Crystal & Symmetry & System & Functional & Remark & Result \\
\hline
orthorhombic GaIn2AlN4 (gallium indium aluminum nitride) & #65 & - & DFT-r2SCAN & - & frequency of the lowest Γ-point optical mode (negative values denote imaginary frequencies) -180.9 cm⁻¹ \\
Ge$_2$TaTi$_2$V & Immm & - & MACE-MPA-0 (machine-learned potential) & without LO-TO splitting & highest phonon wavenumber at q = 0 (without LO–TO splitting) 279 cm⁻¹ \\
F$_3$InMn & P$\bar{1}$ & - & r2SCAN+U+rVV10 & - & C44 14.0 GPa; C55 12.4 GPa; C66 9.6 GPa; C14 0.3 GPa; C15 0.9 GPa; C16 -3.0 GPa \\
Sb$_3$ScSr$_3$ & P2$_1$/c & (100) face, SrSb-terminated, with Sr beneath, from the bulk band edges & r2SCAN+rVV10 & - & surface EA 2.90 eV \\